formula, space group, method, formation energy relative to the convex hull [meV/atom], total DOS at the Fermi energy [per eV per atom], Sommerfeld constant without mass enhancement [mJ/(mol K²)], ρ [g/cc]
FMn4O7, C2, r2SCAN+U, 49, 0.13, 3.6, 5.08